formula  space group  theory  result
AlB2As3  P3m1, No. 156  rVV10  volume of the unit cell 214.3 Å³; number of atoms in the cell 12
RbY2ThSb2Te2  R-3m, No. 166  r2SCAN+rVV10  volume of the unit cell (hexagonal axes, 24 atoms) 807.4 Å³; volume per atom 33.64 Å³
CdPI  Cmcm, No. 63  r2SCAN+D3(BJ)  volume of the unit cell (Z = 4) 372.0 Å³; volume per atom 31.00 Å³
SrPbS2  I41/amd  r2SCAN+rVV10  volume of the unit cell 428.0 Å³; number of atoms in the cell 16
Hf2Bi  I4/mmm  PET-MAD-S 1.6 (machine-learned potential)  volume of the unit cell (12 atoms) 281.6 Å³; volume per atom 23.47 Å³
intermetallic ThPd4Al8  I4/mmm, No. 139  PET-OMat-S (machine-learned potential)  volume of the unit cell (Z = 2) 434.1 Å³
MnH2 (manganese hydride)  P42/mnm, No. 136  r²SCAN  volume of the unit cell 44.52 Å³; number of atoms in the cell 6; volume per atom 7.420 Å³
intermetallic RhAuZn2  Fm-3m, No. 225  r²SCAN  volume of the unit cell (Z = 4) 228.2 Å³
Sr4PdAu3  Pmm2  GGA-PBEsol  volume of the unit cell (8 atoms) 223.7 Å³
NbTaC2  P4/mmm  PET-OMat-S (machine-learned potential)  volume of the unit cell 45.31 Å³; number of formula units Z 1; volume per atom 11.33 Å³
BaIn2P2 (barium indium phosphide)  P63/mmc, No. 194  r2SCAN+rVV10  volume of the unit cell (10 atoms) 277.2 Å³
MgZr2  I4/mmm  r²SCAN  volume of the unit cell (6 atoms) 139.5 Å³; volume per atom 23.25 Å³